Calculated properties

| crystal | space group | functional | result |
|---|---|---|---|
| NbSn2S6 | R-3, rhombohedral | r2SCAN+D3(BJ) | formation energy -0.75 eV per atom |
| CaMn2O4 | Fdd2 | r2SCAN+U | bulk modulus 104 GPa |